formula  symmetry  theory  lowest zone-center optical phonon frequency (negative if imaginary) [cm⁻¹]  direction-averaged CLTE at 300 K [10⁻⁶/K]  overall Grueneisen parameter (T = 300 K)  C$_p$(300 K) [J/(mol K)]  entropy (298.15 K) [J/(mol K)]
AlIn$_5$N$_6$  #146  DFT (PBEsol)  89.48  3.719  0.739  228.4  248.8